* Sr-Mn-Al compound SrMn$_{2}$Al$_{9}$ [P6/mmm]: DFT-PBEsol cell volume 213.9 Å³, number of formula units Z 1
* strontium calcium platinum germanide (SrCaPt$_{2}$Ge$_{6}$) [Amm2]: PET-OMat-S (machine-learned potential) cell volume 415.7 Å³, number of formula units Z 2